Computed values

formula  space group  method  remark  result
zincblende aluminum arsenide  F-43m  DFT-LDA  -  conventional cell volume 179.0 Å³; number of formula units Z 4
cesium vanadium fluoride (CsVF₃)  R-3m  r2SCAN+rVV10  -  unit cell volume (hexagonal axes, Z = 12) 970.8 Å³
K₃NaB₂O₆  P-3m1  r²SCAN  -  volume of the conventional unit cell (12 atoms) 188.5 Å³; volume per atom 15.71 Å³
barium bismuth sulfide (BaBi₂S₄)  P-6  r2SCAN+rVV10  -  unit cell volume 1696 Å³; number of atoms in the cell 63; volume per atom 26.92 Å³
SrCa3Ge2O8  Pm  r2SCAN0  -  volume of the conventional unit cell 168.0 Å³; number of atoms in the cell 14
manganese titanium oxide (MnTiO₄)  Cmmm  r²SCAN  -  cell volume (Z = 2) 117.7 Å³; volume per atom 9.810 Å³
barium titanium tantalum oxide (Ba₂TiTaO₆)  P4/mmm  r²SCAN  -  unit-cell volume 133.4 Å³; number of formula units Z 1
hafnium molybdenum nitride (HfMoN₂)  P-6m2  r²SCAN  -  conventional cell volume 43.62 Å³; number of atoms in the cell 4
CoAg₅ intermetallic  Cmmm  r²SCAN  not the ground state  volume of the unit cell (Z = 2) 198.1 Å³
Zn₂HgCdTe₂Se₂  P2  GGA-PBEsol  -  conventional cell volume 224.3 Å³; number of formula units Z 1
BeHF  C2  r2SCAN+rVV10  -  cell volume V (72 atoms) 658.1 Å³
SrCaSTe  R3m  r2SCAN+rVV10  -  volume of the conventional unit cell (hexagonal axes) 353.3 Å³; number of atoms in the cell 12
hafnium cobalt silicide (HfCoSi₃)  Cmmm  r²SCAN  -  unit cell volume 291.9 Å³; number of atoms in the cell 20; volume per atom 14.60 Å³
Ga₂Sb₄N₃P₃  P3m1  rVV10  -  unit cell volume (Z = 1) 255.0 Å³
Te₂S₅  P2₁2₁2₁  r2SCAN+rVV10  -  unit cell volume 707.0 Å³; number of formula units Z 4
silver lanthanum arsenide (Ag₃LaAs₂)  P-3m1  r²SCAN  -  unit-cell volume 126.1 Å³; number of atoms in the cell 6
Si₃GeO₈  P4/mmm  MACE-MPA-0 (machine-learned potential)  -  cell volume 99.29 Å³; number of formula units Z 1
K2Te2O7  Imma  r²SCAN  -  unit cell volume (44 atoms) 609.0 Å³; volume per atom 13.84 Å³
CuC4H4O4·H2O  Pmn21  r2SCAN+U+rVV10  -  volume of the conventional unit cell 279.0 Å³; number of atoms in the cell 32
barium manganese oxide (Ba₂MnO₃)  C2/c  r2SCAN+U  -  volume of the conventional unit cell (48 atoms) 855.8 Å³; volume per atom 17.83 Å³
Nb₃Ta₃PtAl intermetallic  R3  SevenNet-l3i5 (machine-learned potential)  -  unit cell volume (hexagonal axes, 24 atoms) 423.4 Å³; volume per atom 17.64 Å³
niobium vanadium nitride (NbVN₂)  Imm2  GGA-PBEsol  -  unit cell volume 76.61 Å³; number of atoms in the cell 8; volume per atom 9.576 Å³
bismuth scandium titanium oxide (Bi₂ScTiO₆)  I4/m  MACE-MPA-0 (machine-learned potential)  -  volume of the unit cell 256.1 Å³; number of atoms in the cell 20
tantalum phosphide  P-6m2  rev-vdW-DF2  -  unit cell volume 31.59 Å³; number of formula units Z 1; volume per atom 15.80 Å³
monoclinic ZrO2  P21/c  SevenNet-0 (machine-learned potential)  -  cell volume V 146.6 Å³; number of atoms in the cell 12
Y₂Zn₃ intermetallic  Cmcm  r2SCAN+rVV10  -  unit-cell volume 422.8 Å³; number of atoms in the cell 20
YBe4Al4P8  P-3m1  r²SCAN  -  volume of the unit cell (17 atoms) 305.5 Å³
MgAgAs-type PtTiGe  -  GGA-PBE  -  volume of the conventional unit cell (12 atoms) 214.7 Å³; volume per atom 17.89 Å³
TiNiIrGa intermetallic  I-4m2  r²SCAN  -  volume of the conventional unit cell 107.5 Å³; number of atoms in the cell 8
B2 PdAl  Pm-3m  HSE  -  conventional cell volume (2 atoms) 28.43 Å³
zinc manganese sulfide (ZnMn₄S₈)  R-3m  r²SCAN  -  unit cell volume (hexagonal axes) 728.5 Å³; number of atoms in the cell 39
SnO₅S  P-1  HSE  -  volume of the unit cell 355.9 Å³; number of atoms in the cell 28